First-principles data

compound, space group, functional, result
HfTi2Rh4In, #12, DFT-PBEsol, unit cell volume 248.0 Å³; number of formula units Z 2
Sc3Mg2Pd, Cmmm, DFT-r2SCAN, cell volume V (Z = 4) 513.1 Å³; volume per atom 21.38 Å³
löllingite (FeAs2), -, LAK, volume of the conventional unit cell 93.79 Å³; number of atoms in the cell 6; volume per atom 15.63 Å³
CeMg2Si2-type BaPd2As2, -, DFT-r2SCAN, volume of the conventional unit cell 111.5 Å³; number of atoms in the cell 5; volume per atom 22.30 Å³
Ta3WO8, #139, DFT-r2SCAN, cell volume (24 atoms) 243.3 Å³
NaTaSe2, #194, r²SCAN+rVV10, cell volume 159.0 Å³; number of atoms in the cell 8; volume per atom 19.88 Å³
ZrPt2Si3, #139, DFT-r2SCAN, cell volume (24 atoms) 393.9 Å³
Ni10HgAu, C2/m, SevenNet-l3i5 (machine-learned potential), unit cell volume 292.9 Å³; number of atoms in the cell 24
litharge (PbO), -, r²SCAN+D3(BJ), cell volume V (Z = 2) 80.20 Å³
LiCuMgS2, #156, r²SCANh, unit-cell volume (Z = 1) 77.70 Å³
Sr2PtI, #11, HSE12, volume of the unit cell (Z = 2) 266.1 Å³; volume per atom 33.26 Å³
vacancy-ordered double perovskite Cs2SnBr6, -, PET-OMat-S (machine-learned potential), volume of the conventional unit cell 1434 Å³; number of atoms in the cell 36
TiW4C5, R-3m, DFT-r2SCAN, unit cell volume (hexagonal axes) 621.6 Å³; number of formula units Z 6
Sn2GeSi, #160, PET-OMAD-S (machine-learned potential), unit cell volume (hexagonal axes) 332.4 Å³; number of formula units Z 3
Mg3TaN3, #63, DFT-r2SCAN, unit-cell volume (Z = 4) 366.6 Å³
Tm3Cu4Ge4, #71, DFT-PBE, unit cell volume 380.8 Å³; number of formula units Z 2; volume per atom 17.31 Å³
LiRhSn4, #140, DFT-r2SCAN, unit-cell volume (24 atoms) 502.6 Å³
CaCu5-type LaNi5, P6/mmm, PET-OMat-S (machine-learned potential), conventional cell volume (Z = 1) 85.22 Å³
TiPtAu2, P4/mmm, PET-OMat-S (machine-learned potential), cell volume V (4 atoms) 66.70 Å³
Hf2SnSb3, P-4m2, DFT-HSE06, unit cell volume 141.6 Å³; number of atoms in the cell 6
Sr2ScNbO6, #225, DFT-PBEsol, unit cell volume (40 atoms) 523.7 Å³
Ir3Te4, #166, r²SCAN+rVV10, "volume of the conventional unit cell (hexagonal axes, 21 atoms) 490.2 Å³; volume per atom 23.34 Å³"
Sr2CoVO6, #123, DFT-PBEsol, unit cell volume (Z = 1) 109.2 Å³; volume per atom 10.92 Å³
Ti2PN, #194, r²SCAN+rVV10, unit-cell volume 96.48 Å³; number of atoms in the cell 8
Bi3O3ClF2, P4/nmm, DFT-PBE, volume of the unit cell (18 atoms) 308.9 Å³; volume per atom 17.16 Å³
SrSe2, #140, SevenNet-0 (machine-learned potential), unit cell volume (Z = 4) 342.0 Å³
ZnBe2Te3, Cc, r²SCAN+rVV10, cell volume V 580.3 Å³; number of formula units Z 4
Ga2S2Te, #109, PET-MAD-S 1.6 (machine-learned potential), unit cell volume 517.6 Å³; number of atoms in the cell 20
Ca3Lu3As2PS3, #8, DFT-r2SCAN, volume of the unit cell (Z = 2) 551.6 Å³
NbSe3, #11, r²SCANh, unit cell volume 540.7 Å³; number of atoms in the cell 24
Zn2Si2PAs3, #5, DFT-PBEsol, unit-cell volume 329.6 Å³; number of atoms in the cell 16; volume per atom 20.60 Å³
RaAcIn2, #123, DFT-r2SCAN, volume of the conventional unit cell (4 atoms) 153.9 Å³